DFT results

We ran r²SCAN on Br1 F1 Hg3 in Imm2, No. 44 and found that its r2SCAN gap without SOC is 1.05 eV. We ran r²SCAN on RbLiSeF6 in P312 and found that its r2SCAN gap without SOC is 4.70 eV. We ran r²SCAN on Ag1 S4 Sb1 Sn1 in Imma, No. 74 and found that its r2SCAN gap without SOC is 0.06 eV. When C12H19NO4 in P2_1, No. 4 is calculated with r²SCAN, the r2SCAN gap without SOC is 4.63 eV.